1. MgH2P2O6·4H2O (P-1, No. 2): r²SCAN+rVV10 bulk over shear modulus 2.78, longitudinal sound speed 5.44 km/s, transverse sound speed 2.68 km/s, mean sound speed 3.01 km/s, Debye temperature 430 K, minimum lattice thermal conductivity 1.4 W/(m K)
2. LiMnGeO4 (Imma): r²SCAN+U electron mass (along b) 1.3 m_e, electron mass (along a) 2.7 m_e, electron mass (along c) 5.2 m_e
3. HfO2 (Pca21), Mg on Hf's site, in the growth that favours it most: r²SCAN with HSE06 band edges formation energy with Fermi level at valence band top (charge 0) 3.27 eV, formation energy with Fermi level at valence band top (charge -1) 4.58 eV, formation energy with Fermi level at valence band top (charge -2) 5.69 eV
4. W3MoSe2S6 (P3m1, No. 156), at a temperature of 300 K: r²SCAN+rVV10 median speed (heat carriers along the worst direction) 1.4 km/s, median lifetime (heat carriers along the worst direction) 180 ps
5. SrTiN2 (P4/nmm): DFT-r2SCAN rms displacement along one axis at 0 K (Sr) 0.040 Å, rms displacement along one axis at 0 K (Ti) 0.036 Å, rms displacement along one axis at 0 K (N) 0.058 Å
6. CaMgIn2 (P4/mmm): DFT-r2SCAN resistivity times mean free path along worst axis 11.6 ×10⁻¹⁶ Ω m²
7. CaHPO4 (P1), holes: HSE06 + SOC (remark: The holes are so heavy that they may hop rather than move in bands, which the calculation assumes) Seebeck coefficient at 300 K (doping 1e+18 per cm³) 751 μV/K, Seebeck coefficient at 300 K (doping 1e+19 per cm³) 552 μV/K, Seebeck coefficient at 300 K (doping 1e+20 per cm³) 353 μV/K, Seebeck coefficient at 300 K (doping 1e+21 per cm³) 147 μV/K
8. Cd2Zn2TeSe3 (C2), electrons: HSE06 + SOC highest power factor over relaxation time (300 K) 1.4 ×10¹⁰ W/(m K² s), highest power factor over relaxation time (600 K) 3.8 ×10¹⁰ W/(m K² s), highest power factor over relaxation time (900 K) 6.8 ×10¹⁰ W/(m K² s)
9. Ag3Au2Sn (Fddd): DFT-r2SCAN mean Bader basin volume (Ag) 16.8 Å³, mean Bader basin volume (Au) 20.4 Å³, mean Bader basin volume (Sn) 18.6 Å³
10. LaRh (P63/mmc), (0001) surface: DFT-r2SCAN surface energy 0.41 J/m2
11. C4H5AgN2 (P21/c), O on N's site, site 4e at 0.34 0.75 0.36: DFT-HSE06 (remark: further charges may be stable) transition level above valence band (+1/-1) 2.60 eV, transition level below conduction band (+1/-1) 1.98 eV
12. Ti3Ir/3C-SiC(110): r²SCAN with HSE06 band edges (remark: this method failed its lab check) electron barrier -0.19 eV, hole barrier 2.41 eV
13. La5Sn2Te2 (Cmce, No. 64): r²SCAN+rVV10 bulk modulus 53 GPa
14. MgNi3B2 (P6222): DFT-r2SCAN shear modulus 97 GPa, Young's modulus 252 GPa
15. C4H14CaN2O7 (P-1), electrons: r²SCAN + SOC Seebeck coefficient at 600 K (doping 1e+18 per cm³) -708 μV/K, Seebeck coefficient at 600 K (doping 1e+19 per cm³) -510 μV/K, Seebeck coefficient at 600 K (doping 1e+20 per cm³) -311 μV/K, Seebeck coefficient at 600 K (doping 1e+21 per cm³) -105 μV/K
16. Pb4GeS2Se3 (R-3m, No. 166), -1% (11-20) biaxial strain: SevenNet-l3i5 (machine-learned potential) energy relative to the unstrained cell 1.511 meV/atom, mean in-plane stress, positive in tension -0.894 GPa
17. Ca3SbBO3 (P63/mmc, No. 194), at a temperature of 300 K: DFT-r2SCAN frequency below which heat is carried (50%) 57 cm-1, frequency below which heat is carried (90%) 172 cm-1
18. CaPt2ZnSi2 (P-3m1): DFT-r2SCAN interband ε2 (0.5 eV) 34, interband ε2 (0.75 eV) 13, interband ε2 (1 eV) 9.8, interband ε2 (1.25 eV) 12, interband ε2 (1.5 eV) 11, interband ε2 (2 eV) 10
19. La4Pd12Ga (Im-3m, No. 229): DFT-r2SCAN shear modulus 25.5 GPa, Young's modulus 71.4 GPa, Poisson ratio 0.40, density 9.93 g/cm³, hydrostatic bulk modulus 121 GPa, universal anisotropy index 0.20
20. tetragonal Mn3Ge, (101) slab, outermost layer a half layer of Mn, subsurface Ge: DFT-r2SCAN work function 3.78 eV
21. palladium thiophosphate (Pd3P2S8) (P-3m1, No. 164), substitutional Br on the S site (Br_S), 2d position, fractional coordinates 1/3, 2/3, 0.6, growth conditions that best promote this defect: r²SCAN+rVV10 with HSE06 band edges (remark: further charges may be stable) formation energy with Fermi level at valence band top (charge +1) -0.03 eV, formation energy with Fermi level at valence band top (charge 0) 1.88 eV, formation energy with Fermi level at valence band top (charge -1) 3.73 eV
22. CrIrF6 (R-3, No. 148), at a temperature of 600 K: r²SCAN+U cubic forces at classical thermal displacements percent of harmonic 24, four phonon percent of heat carrying phonons scattering 12, tunnelling percent of conductivity 6
23. RbNdS2 (R-3m, No. 166): r²SCAN+rVV10 and r²SCAN electron Frohlich coupling 2.09, electron polaron binding 73 meV, electron polaron mass 0.86 m_e, hole Frohlich coupling 2.54, hole polaron binding 88 meV, hole polaron mass 1.5 m_e
24. GdY3O6 (C2, No. 5): DFT-r2SCAN calculated least direct gap 4.41 eV